{"formula": "non-crystalline C67H33 (density 2.518 g/cm³)", "xc": "r²SCAN+rVV10", "remark": "a learned potential made the glass; the glass is under strong stress", "pressure (p) [GPa]": 19.3}